Simulation summary

Within r²SCAN, CaLa2Mg (Immm) is found to have an imaginary dielectric function ε_2 (interband only) at 0.5 eV of 74, an imaginary dielectric function ε_2 (interband only) at 0.75 eV of 57, an imaginary dielectric function ε_2 (interband only) at 1 eV of 42, an imaginary dielectric function ε_2 (interband only) at 1.25 eV of 31, an imaginary dielectric function ε_2 (interband only) at 1.5 eV of 26 and an imaginary dielectric function ε_2 (interband only) at 2 eV of 18.

TaV3Mo8 (Cmmm) was studied in r²SCAN, where its CIE 1976 lightness equals 81, its CIELAB red-green coordinate a* equals 1, its CIELAB b* equals 2 and its CIELAB chroma C* equals 2.

orthorhombic IrGe(011) grown on hexagonal Ho(10-10) was studied in r2SCAN+rVV10, where its work of interfacial separation equals 4.74 J m⁻², its shortest nearest-neighbour distance across the interface equals 2.80 Å and its work function of IrGe minus that of Ho equals 1.27 eV.

ordered Mg₀.₇₅Zn₀.₂₅Se₀.₅Te₀.₅ (#5) was studied in r²SCAN, where its formation energy from the elements equals -1.10 eV/atom.

Within r²SCAN, Ru₂PdGa₃ (#65) is found to have a per-atom electron population of the occupied Ga(4p) states of 2.0 and a normalized first moment of the occupied Ga 4p projected density of states about E_F of -4.28 eV.

Within HSE, Rb₂Pb₂BiSb (#156) is found to have a calculated direct gap E_g^dir of 0.68 eV and a calculated electronic band gap E_g with SOC included of 0.00 eV.

Conduction electrons in ordered Ge₀.₁₂₅Si₀.₈₇₅ (#215) was studied in r2SCAN with spin–orbit coupling (remark: The undoped crystal's own electrons and holes change the coefficient by 10 μV/K or more up to 10¹⁸ per cm³ at 600 K and up to 10¹⁹ at 900 K, and the second set's often at heavier doping and lower temperature too. Those values, of which some even have their sign reversed, hang on the gap, and on giving electrons and holes the same relaxation time. r2SCAN usually makes a gap too narrow. HSE06 gives these bands a gap of 0.94 eV), where its highest power factor normalised by the relaxation time at 300 K equals 10 ×10¹⁰ W/(m K² s), its highest power factor normalised by the relaxation time at 600 K equals 38 ×10¹⁰ W/(m K² s) and its highest power factor normalised by the relaxation time at 900 K equals 78 ×10¹⁰ W/(m K² s).

Holes in Bi₂MgSe₄ (#166) was studied in r2SCAN with spin–orbit coupling (remark: The undoped crystal's own electrons and holes change the coefficient by 10 μV/K or more up to 10¹⁸ per cm³ at 600 K and up to 10¹⁹ at 900 K, and the second set's often at heavier doping and lower temperature too. Those values, of which some even have their sign reversed, hang on the gap, and on giving electrons and holes the same relaxation time. r2SCAN usually makes a gap too narrow. HSE06 gives these bands a gap of 0.51 eV), where its highest power factor normalised by the relaxation time at 300 K equals 2.5 ×10¹⁰ W/(m K² s).